DFT results

## Pb3HgS4 [Pmm2]
PBEsol results
volume of the unit cell (Z = 1): 198.2 Å³
volume per atom: 24.78 Å³

## NbTe [P-3m1, No. 164]
rVV10 results
volume of the unit cell (Z = 6): 283.8 Å³
volume per atom: 23.65 Å³

## Ga2AlAs3 [Imm2]
SevenNet-l3i5 (machine-learned potential) results
volume of the unit cell (Z = 2): 285.8 Å³

## cotunnite-type CaH2 [Pnma]
PBE results
volume of the unit cell: 142.8 Å³
number of formula units Z: 4
volume per atom: 11.90 Å³

## B2 RuAl [Pm-3m, No. 221]
revPBE results
volume of the unit cell: 27.42 Å³
number of atoms in the cell: 2

## BaCu2Si2N [Fmmm, No. 69]
HSE06 results
volume of the unit cell: 401.5 Å³
number of formula units Z: 4

## Mo3Pt4Co [Cmm2, No. 35]
PBEsol results
volume of the unit cell (Z = 2): 232.1 Å³

## PaH2I2 [R-3m, No. 166]
r2SCAN+rVV10 results
volume of the unit cell (hexagonal axes): 341.2 Å³
number of formula units Z: 3

## KNaMg2Ge4O10F2 [C2/m, No. 12]
r2SCAN+rVV10 results
volume of the unit cell: 525.3 Å³
number of formula units Z: 2

## RbInBiH [R3m, No. 160]
r2SCAN results
volume of the unit cell (hexagonal axes): 388.5 Å³
number of atoms in the cell: 12
volume per atom: 32.38 Å³

## BaSrFe4P2As2 [Amm2, No. 38]
r2SCAN results
volume of the unit cell (20 atoms): 359.0 Å³

## Ru2Ni3Sn2 [Pnma, No. 62]
PBE results
volume of the unit cell: 427.3 Å³
number of atoms in the cell: 28

## 312 MAX phase Ti3GeC2
r2SCAN+rVV10 results
volume of the unit cell: 146.3 Å³
number of formula units Z: 2
volume per atom: 12.19 Å³

## Na2LiAs9 [C2/m]
PBEsol+D3(BJ)-ATM results
volume of the unit cell: 478.4 Å³
number of formula units Z: 2

## La2Ti2O7 pyrochlore
HSE06 results
volume of the unit cell (88 atoms): 1122 Å³

## Ge3Si5 [P3m1, No. 156]
PET-MAD-S 1.6 (machine-learned potential) results
volume of the unit cell: 168.6 Å³
number of formula units Z: 1

## La2YO3 [P-3m1, No. 164]
HSE06 results
volume of the unit cell: 94.75 Å³
number of formula units Z: 1
volume per atom: 15.79 Å³

## Y2CBr2 [R-3m]
rVV10 results
volume of the unit cell (hexagonal axes, 15 atoms): 359.4 Å³
volume per atom: 23.96 Å³

## Ti3TaC [Pm-3m, No. 221]
r2SCAN results
volume of the unit cell: 74.92 Å³
number of formula units Z: 1

## CaBi2 [Cmcm]
BLYP results
volume of the unit cell (12 atoms): 410.1 Å³
volume per atom: 34.18 Å³

## TiCoNi2Al2 [Amm2, No. 38]
MS2 results
volume of the unit cell (12 atoms): 147.1 Å³

## Rb2MoOCl5 [I4mm, No. 107]
SevenNet-l3i5 (machine-learned potential) results
volume of the unit cell: 530.7 Å³
number of formula units Z: 2

## YPd8Ag2 [C2/m]
r2SCAN results
volume of the unit cell (22 atoms): 355.5 Å³
volume per atom: 16.16 Å³

## La3Co4Si2B2I [I-4m2, No. 119]
r2SCAN results
volume of the unit cell: 448.3 Å³
number of atoms in the cell: 24

## Hf3Ta3Ge2Si [P4/nmm, No. 129]
PBE results
volume of the unit cell (Z = 2): 329.8 Å³

## Ga3PAsSb [P3m1, No. 156]
PBEsol results
volume of the unit cell: 142.1 Å³
number of atoms in the cell: 6

## TiAsTe [Immm]
r2SCAN+rVV10 results
volume of the unit cell (Z = 4): 240.6 Å³

## HfSnO4 [Cmmm]
AM05 results
volume of the unit cell (12 atoms): 148.9 Å³
volume per atom: 12.40 Å³

## BaFeF6 [I4/mmm]
r2SCAN+U results
volume of the unit cell: 345.9 Å³
number of formula units Z: 2

## LiAlF4 [C2221]
r2SCAN results
volume of the unit cell: 262.6 Å³
number of atoms in the cell: 24

## Na2InH5 [P4/mmm, No. 123]
PBEsol results
volume of the unit cell: 115.4 Å³
number of atoms in the cell: 8

## WTiRu6 [P-6m2, No. 187]
r2SCAN results
volume of the unit cell: 112.3 Å³
number of formula units Z: 1